First-principles data

Task: estimate the GGA-PBEsol result for orthorhombic BaZnOS [Pca21].
Answer: conventional cell volume 328.1 Å³ and number of atoms in the cell 16

Task: estimate the r²SCAN result for hexagonal NbC [P63/mmc].
Answer: conventional cell volume (Z = 6) 134.8 Å³

Task: estimate the r2SCAN+rVV10 result for rhombohedral ordered Rb0.8Li0.2I [R-3m].
Answer: conventional cell volume (hexagonal axes) 1315 Å³ and number of atoms in the cell 30

Task: estimate the GGA-PBEsol result for cubic V2MoFe [Fm-3m].
Answer: conventional cell volume 201.8 Å³ and number of formula units Z 4

Task: estimate the r2SCAN+U+rVV10 result for Fe3Cl8 [C2/m].
Answer: conventional cell volume (Z = 2) 554.2 Å³

Task: estimate the MACE-MPA-0 (machine-learned potential) result for Fe2Si [P-62m].
Answer: conventional cell volume (9 atoms) 101.7 Å³

Q: What does GGA-PBEsol give for trigonal BeZn2Te3 [P3m1]?
A: The conventional cell volume is 155.9 Å³, the number of atoms in the cell is 6 and the volume per atom is 25.99 Å³.

Q: What does r2SCAN+D3(BJ) give for tetragonal CaPt2ZnSn [P4/nmm]?
A: The conventional cell volume (Z = 2) is 198.0 Å³.

Q: What does rev-vdW-DF2 give for CdHgS2 [Cm]?
A: The conventional cell volume (24 atoms) is 633.6 Å³.

Q: What does CHGNet 0.3.0 (machine-learned potential) give for brookite TiO2 [Pbca]?
A: The conventional cell volume is 265.1 Å³ and the number of formula units Z is 8.

Task: estimate the HSE06+D3 result for orthorhombic B35C2N35 [Pmm2].
Answer: conventional cell volume (72 atoms) 637.9 Å³

Q: What does TPSS give for tetragonal NaLiSe [P42/mmc]?
A: The conventional cell volume is 136.8 Å³ and the number of formula units Z is 2.

Task: estimate the r²SCAN result for monoclinic HgSi2O5 [P21/c].
Answer: conventional cell volume (Z = 4) 510.4 Å³ and volume per atom 15.95 Å³

Q: What does PET-OMAD-S (machine-learned potential) give for MoAg [Cmmm]?
A: The conventional cell volume (Z = 2) is 62.91 Å³.

Task: estimate the r²SCAN result for SrWN3 [P1].
Answer: conventional cell volume (10 atoms) 143.6 Å³

Task: estimate the GGA-PBE result for hexagonal Lu2O3.
Answer: conventional cell volume 65.08 Å³ and number of formula units Z 1

Task: estimate the HSE result for HfO2 [Pmn21].
Answer: conventional cell volume (Z = 2) 66.84 Å³ and volume per atom 11.14 Å³

Task: estimate the MACE-MPA-0 (machine-learned potential) result for CdZnO2 [Pmc21].
Answer: conventional cell volume 116.2 Å³ and number of formula units Z 2

Q: What does r²SCAN give for jagüéite (Cu2Pd3Se4)?
A: The conventional cell volume is 320.2 Å³ and the number of atoms in the cell is 18.

Task: estimate the vdW-DF-C09 result for rhombohedral Li2SbVO6 [R-3].
Answer: conventional cell volume (hexagonal axes) 298.0 Å³ and number of atoms in the cell 30

Task: estimate the GGA-PBEsol result for hexagonal IrPb [P6/mmm].
Answer: conventional cell volume (6 atoms) 126.6 Å³

Task: estimate the WC result for hexagonal KMg4AsO3 [P-6m2].
Answer: conventional cell volume 160.9 Å³ and number of formula units Z 1

Q: What does r2SCAN+rVV10 give for cubic Y4CuTe4 [P-43m]?
A: The conventional cell volume is 241.5 Å³ and the number of formula units Z is 1.

Q: What does AM05 give for monoclinic In2F3 [C2/m]?
A: The conventional cell volume is 372.3 Å³ and the number of atoms in the cell is 20.

Q: What does GGA-PBEsol give for CaMnO2 [Pmmn]?
A: The conventional cell volume is 95.28 Å³ and the number of formula units Z is 2.

Q: What does r²SCAN give for dolomite-type BaSn(BO3)2?
A: The conventional cell volume (hexagonal axes, Z = 3) is 387.6 Å³.

Q: What does r²SCAN give for rhombohedral PbHfS3 [R-3c]?
A: The conventional cell volume (hexagonal axes, 30 atoms) is 698.7 Å³.

Q: What does r2SCAN+U give for Ni2SiO4 [Fd-3m]?
A: The conventional cell volume is 523.0 Å³ and the number of formula units Z is 8.

Task: estimate the r²SCAN result for monoclinic Ga2TaSbO8 [P2/c].
Answer: conventional cell volume 283.7 Å³, number of atoms in the cell 24 and volume per atom 11.82 Å³

Task: estimate the DFT-LDA result for orthorhombic Zr2I5Cl [Amm2].
Answer: conventional cell volume 544.0 Å³ and number of formula units Z 2

Task: estimate the r2SCAN+rVV10 result for monoclinic Cs4CuAgP2 [C2/m].
Answer: conventional cell volume (16 atoms) 525.3 Å³

Q: What does GGA-PBEsol give for tetragonal La2NbAg [P4/nmm]?
A: The conventional cell volume (Z = 6) is 623.8 Å³ and the volume per atom is 25.99 Å³.